Simulation summary

r2SCAN predicts that orthorhombic V3B4 (Immm, No. 71) (+1.5% uniaxial strain along [001]) has a maximum distance from B to its first-shell neighbors of 1.760 Å and an average Poisson strain of -0.252 %.